DFT results

With r2SCAN meta-GGA, we obtain for O12Ru3Sr4Zr [P2_1/c] a unit cell volume of 501.6 Å³ and a number of formula units Z of 2. With r2SCAN meta-GGA, we obtain for C3Ti5V [C2/m] a cell volume V of 458.6 Å³, a number of formula units Z of 4 and a volume per atom of 12.74 Å³. With r2SCAN+SOC, we obtain for Ga3Ge2IrMg3 [P-62m] a cell volume of 157.6 Å³ and a number of atoms in the cell of 9. With DFT-LDA, we obtain for CsI3K2 [P-3m1] a unit cell volume (6 atoms) of 262.9 Å³. With r2SCAN+rVV10, we obtain for BaSe4SiSr [P2_1/m] a unit-cell volume (Z = 2) of 404.3 Å³. Calculations on Au [Fm-3m] with DFT (PBEsol) yield a volume of the conventional unit cell (4 atoms) of 67.99 Å³ and a volume per atom of 17.00 Å³. With rVV10, we obtain for C14H18Ag2Cl4N2 [C2/m] a volume of the unit cell of 887.0 Å³ and a number of atoms in the cell of 80. Calculations on AlGaIn2S2Se4 [P1] with DFT (PBEsol) yield a unit cell volume of 255.5 Å³ and a number of formula units Z of 1. Calculations on Hf3TiC4 [P4/mmm] with r2SCAN meta-GGA yield a volume of the conventional unit cell of 95.84 Å³ and a number of atoms in the cell of 8. With DFT-LDA, we obtain for CsZnAgSe2 [Cmme] a unit cell volume (20 atoms) of 540.3 Å³. With r2SCAN+rVV10, we obtain for Bi2F12Hg4Ta [P1] a unit-cell volume of 1351 Å³, a number of formula units Z of 4 and a volume per atom of 17.77 Å³. With r2SCAN meta-GGA, we obtain for MgSbSr [I4/mmm] a conventional cell volume (12 atoms) of 356.8 Å³. With PET-OMat-S (machine-learned potential), we obtain for Mg7S6Se [Imm2] a unit cell volume of 661.1 Å³ and a number of atoms in the cell of 28. Calculations on Cd3In3P3SSe2 [Cm] with DFT (PBEsol) yield a unit-cell volume of 626.5 Å³ and a number of formula units Z of 2. With DFT-LDA, we obtain for Pt2Ta [Immm] a unit cell volume of 92.19 Å³ and a number of atoms in the cell of 6. Calculations on C4H9FNO3P [P2_12_12_1] with r2SCAN+rVV10 yield a volume of the conventional unit cell (Z = 4) of 629.3 Å³. With DFT (PBEsol), we obtain for Mo5NbZr2 [C2/m] a cell volume V (Z = 2) of 267.4 Å³ and a volume per atom of 16.71 Å³. Calculations on As2Ga3In3P2Sb2 [Cm] with HSE06 hybrid DFT yield a volume of the unit cell of 637.3 Å³ and a number of formula units Z of 2. Calculations on As4K4NiPd [C2/m] with PET-OMat-S (machine-learned potential) yield a cell volume V (20 atoms) of 566.0 Å³. With PBE+rVV10L, we obtain for 3R-MoS2 [R3m] a unit cell volume (hexagonal axes) of 163.4 Å³, a number of formula units Z of 3 and a volume per atom of 18.16 Å³. With PET-MAD-S 1.6+D3(BJ) (machine-learned potential), we obtain for ordered Cd0.4Hg0.2Zn0.4Te [I-4m2] a cell volume (20 atoms) of 636.3 Å³. With r2SCAN meta-GGA, we obtain for BaMgSr2Te4 [Imma] a unit cell volume of 1174 Å³ and a number of atoms in the cell of 32. With HSE06+D3, we obtain for N [C2221] (remark: doubtful: two programs disagree under rVV10) a unit cell volume of 169.5 Å³ and a number of atoms in the cell of 8. Calculations on CsFe3O6Sr [P2_1] with r2SCAN+U yield a unit-cell volume of 403.0 Å³ and a number of formula units Z of 2.